compound & symmetry & theory & result \\
\hline
MoNbAs$_3$ & #12 & r²SCAN & cell volume (Z = 4) 370.1 Å³ \\
Hg$_2$MgSSe$_2$ & #164 & PET-MAD-S 1.6 (machine-learned potential) & conventional cell volume 132.4 Å³; number of formula units Z 1 \\
Zr$_2$RhAs & #11 & r²SCAN & unit-cell volume 150.8 Å³; number of formula units Z 2 \\
Li$_2$VSe$_2$ & #42 & GGA-PBEsol & unit cell volume (40 atoms) 799.8 Å³; volume per atom 19.99 Å³ \\